The (100) surface of YbGeTe2 (space group Fd-3m) was studied in r²SCAN+rVV10, where its surface ionization energy equals 3.32 eV.
Within HSE06, the (010) surface of ordered Mg$_{0.25}$Cd$_{0.75}$O (space group Amm2, No. 38) (slab thickness = 12.9 Å) is found to have a surface ionization energy of 6.30 eV.